First-principles data

LiMgVO4 (lithium magnesium vanadium oxide) (Cmcm, orthorhombic); r2SCAN meta-GGA; volume of the unit cell (Z = 4): 318.9 Å³
Ti2Nb4Hg4Al2C3 (R-3m, rhombohedral); r²SCAN+rVV10; volume of the unit cell (hexagonal axes): 714.6 Å³; number of atoms in the cell: 45
Sr2GaSbO6 (I4/m, tetragonal); HSEsol; volume of the unit cell: 237.0 Å³; number of formula units Z: 2
intermetallic NbZn2Al (P4/mmm, tetragonal); optB88-vdW; volume of the unit cell: 60.89 Å³; number of formula units Z: 1; volume per atom: 15.22 Å³
Rb3PdH5 (P4/mbm); r2SCAN meta-GGA; volume of the unit cell: 359.6 Å³; number of formula units Z: 2
Li3Lu3SeS5 (Cm); r²SCAN+rVV10; volume of the unit cell (Z = 2): 469.0 Å³; volume per atom: 19.54 Å³
Sr2RuS4 (strontium ruthenium sulfide) (I4/mmm, tetragonal); DFT (PBEsol); volume of the unit cell: 308.0 Å³; number of atoms in the cell: 14; volume per atom: 22.00 Å³
Mg2Pd (Pnma); r2SCAN meta-GGA; volume of the unit cell (12 atoms): 210.4 Å³
Rb2Ga2Br5Cl (P1); DFT (PBEsol); volume of the unit cell: 353.5 Å³; number of formula units Z: 1
RuAsP (P2/m, monoclinic); r2SCAN meta-GGA; volume of the unit cell (Z = 2): 94.32 Å³
Sc2VAsO8 (I-4m2, tetragonal); HSE06 hybrid DFT; volume of the unit cell (Z = 2): 280.0 Å³
Ni6PtGe (nickel platinum germanide) (Fm-3m, cubic); r2SCAN meta-GGA; volume of the unit cell: 368.3 Å³; number of formula units Z: 4; volume per atom: 11.51 Å³